Computed values

| crystal | space group | theory | result |
|---|---|---|---|
| Ba2NiOsO6 | P-3m1 | r²SCAN+U | average Bader volume per Ba atom 21.5 Å³; average Bader volume per Ni atom 8.5 Å³; average Bader volume per Os atom 9.8 Å³; average Bader volume per O atom 12.1 Å³ |
| Ir₂RhS₈ | P-1 | PET-MAD-S 1.6 (machine-learned potential) | Hill-averaged shear modulus GH 72.94 GPa; isotropic Young's modulus in the Voigt–Reuss–Hill (VRH) scheme 178.2 GPa; Γ-point frequency of the computational cell's topmost phonon branch 426.8 cm⁻¹; mixing enthalpy with respect to R-3 Ir₃S₈ and R-3 Rh₃S₈ 4.137 meV/atom; Poisson's ratio (Voigt–Reuss–Hill average) 0.221; polycrystalline longitudinal elastic wave velocity vl 5.509 km s⁻¹ |
| Hg3BeSe4 | I-42m | r²SCAN+rVV10 shifted to the HSE06 gap | calculated absorption threshold measured from the band-gap energy 0.04 eV; threshold energy for direct absorption of 10 per micrometer 2.32 eV; direct absorption coefficient at 589 nm 8.5 per μm; ideal solar cell efficiency for a 0.5 μm thick absorber with direct absorption only 24.9 % |
| cubic Cs3Sb | Fm-3m | r²SCAN+rVV10 | V/N 46.9 Å3/atom |